Crystal	Symmetry	System	Method	Result
rhombohedral Na2PtI6	R-3	-1.5% [11-20] uniaxial strain	rVV10	lowest optical phonon frequency at Γ (imaginary shown as negative) 35.65 cm-1
tetragonal Y2MgCoC	P4/mmm	-	r²SCAN	σ_abs/V for a small spherical nanoparticle in water at λ = 400–700 nm 16 μm²/μm³; σ_abs/V for a small spherical nanoparticle in water at λ = 700–1350 nm 7.2 μm²/μm³
monoclinic Ba3PS	P21/m	-	r2SCAN+rVV10	single-crystal elastic constant C11 32.2 GPa; single-crystal elastic constant C12 16.5 GPa; single-crystal elastic constant C13 12.4 GPa; single-crystal elastic constant C22 46.4 GPa; single-crystal elastic constant C23 12.8 GPa; single-crystal elastic constant C33 53.7 GPa
ZnGaON	Pca21	Al on Zn's site	r2SCAN with HSE06 band edges	transition level ε(1+/0) measured from the VBM 2.65 eV; transition level ε(1+/0) measured down from the CBM 0.03 eV
Rb3NpF6	C2	-	HSE	calculated band-gap energy 2.4 eV
ZrRu4Zn2Ge	P4/mmm	-	r²SCAN	shortest Ru–Ge bond length 2.58 angstrom; shortest Ru–Zn bond length 2.58 angstrom; shortest Zr–Ru bond length 2.73 angstrom
orthorhombic Sr2CoO4	Cmce	-	HSE	size of the largest magnetic moment inside any cobalt atomic sphere 2.41 μB; size of the largest magnetic moment inside any oxygen atomic sphere 0.21 μB
rhombohedral CuAu4Ga2	R-3m	-	r²SCAN	density of states at the Fermi level 0.30 per eV per atom